DFT results

| compound | symmetry | method | result |
|---|---|---|---|
| cubic Ag$_{3}$SO$_{4}$F | P$\bar{4}$3m | HSE06 | unit cell volume 129.2 Å³; number of formula units Z 1; volume per atom 14.36 Å³ |
| CsSe3 | P-1 | PET-OMat-S+D3(BJ) (machine-learned potential) | unit cell volume (16 atoms) 545.1 Å³ |
| Ba2CaO3 | Immm | r2SCAN | unit cell volume 224.5 Å³; number of atoms in the cell 12 |
| Au6Hg5 | P63/mcm | r2SCAN | unit cell volume 447.9 Å³; number of atoms in the cell 22 |
| ZrNiB2 | Pnma | r2SCAN | unit cell volume 166.9 Å³; number of formula units Z 4; volume per atom 10.43 Å³ |
| L10 iron platinum | - | rSCAN | unit cell volume (Z = 1) 27.77 Å³; volume per atom 13.88 Å³ |
| monoclinic lithium metaniobate (LiNbO$_{3}$) | C2/c | PBEsol | unit cell volume (40 atoms) 477.3 Å³ |
| cubic platinum ditelluride (PtTe$_{2}$) | Pa$\bar{3}$ | PET-OMAD-S (machine-learned potential) | unit cell volume (12 atoms) 287.0 Å³ |
| tetragonal BaCoTe3 | P4mm | r2SCAN | unit cell volume (5 atoms) 166.6 Å³ |
| hexagonal ScCo$_{6}$Ge$_{4}$Si$_{2}$ | P6/mmm | r2SCAN | unit cell volume (13 atoms) 161.6 Å³; volume per atom 12.43 Å³ |
| rhombohedral In$_{2}$PAs | R3m | MS2 | unit cell volume (hexagonal axes, 12 atoms) 323.8 Å³ |
| hexagonal TaNbN$_{2}$ | P$\bar{6}$m2 | SCAN | unit cell volume 42.98 Å³; number of formula units Z 1 |